crystal & space group & theory & remark & result \\
\hline
monoclinic Bi₂RbF₇ & C2/m & r2SCAN & - & total magnetic moment 0.00 μB per formula unit \\
trigonal Os₇V₂C & P3̄m1 & r2SCAN & - & total spin moment per formula unit 0.00 μB \\
Cs2InCrI6 & Fm-3m & PBEsol & not the ground state & total spin moment 3.0 μB/formula unit \\
hexagonal BiGaCdSe & P6₃mc & r2SCAN+rVV10 & - & total spin moment 0.00 μB/formula unit \\
tetragonal CaCs₂Br₄ & I4/mmm & r2SCAN+rVV10 & - & net moment per formula unit 0.00 μB \\
monoclinic Pd₈Fe₃ & C2/m & r2SCAN & - & total spin moment 12.23 μB/formula unit \\
Sc3TiRh4SbTe3 & P-43m & r2SCAN+rVV10 & - & net magnetic moment per f.u. 0.00 Bohr magnetons \\
orthorhombic WLa₂O₆ & P2₁2₁2₁ & r2SCAN & - & net moment 0.00 μB/formula unit \\
triclinic Ni₉Ge & P1̄ & r2SCAN & - & magnetic moment 5.09 μB/formula unit \\
Ba2CoReO6 & Fm-3m & r2SCAN+U & - & net magnetic moment 2.0 μB/formula unit \\
Na2LiOs2O6 & R-3 & AM05 & another spin order may be lower & total magnetic moment per formula unit 0.50 μB \\
monoclinic PtPd₂Co & P2/m & optB88-vdW & another spin order may be lower & magnetic moment per formula unit 2.80 μB \\
alpha″-Fe₈N & - & r2SCAN & - & total spin moment per formula unit 21.08 μB \\
monoclinic MnK₂RbO₃ & C2/m & PBE+U & - & net magnetic moment 0.00 μB/formula unit \\
Tc2Si & I4/mmm & r2SCAN & - & net magnetic moment per f.u. 0.00 Bohr magnetons \\
ThAu2Sn & Fm-3m & r2SCAN & - & total moment μ_tot 0.00 μB per formula unit \\
monoclinic GePN₃ & P2₁ & HSE06 & - & magnetic moment per formula unit 0.00 μB \\
monoclinic CoCa₂ & C2/m & r2SCAN+rVV10 & - & total spin moment 0.00 μB/formula unit \\
rhombohedral Sr₂BN₂Br & R3̄m & r2SCAN & - & magnetic moment 0.00 μB/formula unit \\
cubic SnGaV₆ & Pm3̄ & r2SCAN & - & total spin moment per formula unit 0.00 μB \\
beta1-trinickel silicide & - & HSE06 & - & total spin moment 0.23 μB per formula unit \\
Mn6TaPtN2 & P4/mmm & LAK & another spin order may be lower & magnetic moment 17.93 μB/formula unit \\
LaCu2Ge2 & I4/mmm & r2SCAN & - & net moment 0.00 μB/formula unit \\
BaNiBiO6 & P312 & HSE06 & another spin order may be lower & net moment 1.00 μB/formula unit \\
orthorhombic SnIr₂Sb & Pmc2₁ & r2SCAN+rVV10 & - & total moment μ_tot 0.00 μB per formula unit \\
orthorhombic Al₂AgCuCo₄ & Cmmm & HISS & another spin order may be lower & total spin moment 7.28 μB/formula unit \\
ScTiFe2 & P4/mmm & PBEsol & - & magnetic moment 0.36 μB per formula unit \\
wurtz-stannite SnCdLi₂S₄ & - & r2SCAN+rVV10 & - & magnetic moment 0.00 μB per formula unit \\
trigonal Ac₁₁RaSb₄Te₈ & P3̄m1 & r2SCAN+rVV10 & - & magnetic moment 0.00 μB/formula unit \\
ZrCrSi4C6 & Pmm2 & LDA & another spin order may be lower & total spin moment 0.90 μB/formula unit \\
HfFe4Ge2 & P42/mnm & r2SCAN+rVV10 & - & magnetic moment 9.67 μB/formula unit \\
tetragonal GaNaGeO₄ & I4̄ & r2SCAN & - & magnetic moment 0.00 μB per formula unit \\